Computed values

| compound | symmetry | system | functional | remark | result |
|---|---|---|---|---|---|
| RbLiTeCl6 | P312 | neutral Cl interstitial, 27-atom cell | r2SCAN | - | total spin moment ms of the cell 1 μ_B |
| barium metaniobate (BaNb2O6) | Pbam | Ge at the O position (GeO) (site 3 of 3), 8.33% Ge doping | HSE06 | doubtful | total spin moment ms of the cell 0.333 μ_B; maximum local spin moment 0.066 μ_B |
| strontium lutetium oxide (SrLu2O4) | Fddd | K at the Sr position (KSr), 1 in every 4 substituted | PBEsol | doubtful: it relaxed to a cell whose proportions differ from the given one's by over 8% | total spin moment ms of the cell 0.997 μ_B; maximum local spin moment 0.098 μ_B |
| Ag2In2GeO6 | C2/m | neutral In vacancy, 33-atom cell | LDA | doubtful | total spin moment ms of the cell 0.000 μ_B; maximum local spin moment 0.000 μ_B |
| Cd5ZnS5Se | Cm | As at the S position (AsS) (site 1 of 5), 10% As doping | r²SCAN+rVV10 | doubtful | total spin moment ms of the cell 0.261 μ_B; maximum local spin moment 0.078 μ_B |
| MgPdF6 | R-3 | Na at the Mg position (NaMg), 1 in every 4 substituted | r2SCAN | - | total spin moment ms of the cell 1 μ_B; maximum local spin moment 0.126 μ_B |
| AuAlS2 | P2/c | neutral Al vacancy, 32-atom cell | r²SCAN+D3(BJ)-ATM | doubtful: the moment doesn't fit the electron count, so bands are partly filled on this k-mesh | total spin moment ms of the cell 1.743 μ_B; maximum local spin moment 0.305 μ_B |
| Ca6ZrSe8 | Fm-3m | neutral Se vacancy (6-fold site), 30-atom cell | LDA | - | total spin moment ms of the cell 0.000 μ_B; maximum local spin moment 0.000 μ_B |
| zinc-blende mercury sulfide | - | Zr at the Hg position (ZrHg), 12.5% Zr doping | CAM-B3LYP | doubtful: a missing or small moment may come from starting with too little spin, or none | total spin moment ms of the cell 0.000 μ_B; maximum local spin moment 0.000 μ_B |
| delafossite YCuO2 | R-3m | Si substituting for O, 1 in 14 | r2SCAN | - | total spin moment ms of the cell 2 μ_B; maximum local spin moment 0.364 μ_B |
| β-tellurium trioxide | - | P at the Te position (PTe), 1 in every 8 substituted | TASK | - | total spin moment ms of the cell 0.999 μ_B; maximum local spin moment 0.152 μ_B |
| CrF5 | Pbcm | Cl substituting for F (site 3 of 4), 1 in 20 | TASK | - | total spin moment ms of the cell 4 μ_B; maximum local spin moment 1.354 μ_B |
| Sr3CuPtO6 | C2/c | Nb at the Pt position (NbPt), 1 in every 4 substituted | r2SCAN | not the ground state | total spin moment ms of the cell 3 μ_B; maximum local spin moment 0.597 μ_B |
| zinc-blende aluminum phosphide | - | Se at the Al position (SeAl), 1 in every 27 substituted | r²SCAN+rVV10 | doubtful | total spin moment ms of the cell 0.168 μ_B; maximum local spin moment 0.029 μ_B |
| K3LaBr6 | R-3 | Sr at the K position (SrK) (site 1 of 2), 1 in every 12 substituted | r2SCAN | doubtful: the moment doesn't fit the electron count, so bands are partly filled on this k-mesh | total spin moment ms of the cell 0.547 μ_B; maximum local spin moment 0.210 μ_B |
| Rb2CoS2 | Ibam | Cs at the Rb position (CsRb), 1 in every 12 substituted | r2SCAN | not the ground state | total spin moment ms of the cell 18 μ_B; maximum local spin moment 2.436 μ_B |